Compound & Space group & Theory & Result \\
\hline
Zr4Si3Sb5 & P-4m2 & DFT (r2SCAN) & elongation of the equilibrium shape 1; flatness of the equilibrium shape 1.327; share of the equilibrium shape on its main form of face 32 %; mean surface energy of the equilibrium shape 1.06 J/m²; formation energy of a 5 nm particle -0.441 eV per atom; sphericity of the equilibrium shape 0.93 \\
ZrMo2Al4 & I4/mmm & DFT (r2SCAN) & elongation of the equilibrium shape 1; flatness of the equilibrium shape 1.1; mean surface energy of the equilibrium shape 1.985 J/m²; formation energy of a 5 nm particle -0.149 eV per atom; sphericity of the equilibrium shape 0.95 \\